YSc3S6 (P2_1/m) by DFT-r2SCAN => C11 120 GPa, C12 39.5 GPa, C13 63.1 GPa, C22 155 GPa, C23 56.9 GPa, C33 156 GPa
FeRhSi (P4/nmm) by DFT-r2SCAN => C11 261 GPa, C12 226 GPa, C13 141 GPa, C33 375 GPa, C44 94.6 GPa, C66 154 GPa
MgFe2SbO6 (P1) by r2SCAN+U => C11 286 GPa, C12 144 GPa, C13 115 GPa, C22 283 GPa, C23 105 GPa, C33 271 GPa
ordered Sr1.5Ca0.5CuO3 (Cm) by DFT-r2SCAN => C46 9.3 GPa
Sr3BiN (P63/mmc) by r2SCAN+rVV10 => C11 74.4 GPa, C12 16.4 GPa, C13 7.3 GPa, C33 99.9 GPa, C44 6.8 GPa
Mn3Ru (Immm) by DFT-r2SCAN => C11 158 GPa, C12 128 GPa, C13 122 GPa, C22 221 GPa, C23 38.1 GPa, C33 218 GPa
MnCo2GaC (P4/mmm) by DFT-r2SCAN => C11 307 GPa, C12 110 GPa, C13 40.4 GPa, C33 310 GPa, C44 58.4 GPa, C66 77.4 GPa
La2Ir2Zn (Immm) by DFT-r2SCAN => C44 12.6 GPa, C55 19.1 GPa, C66 21.7 GPa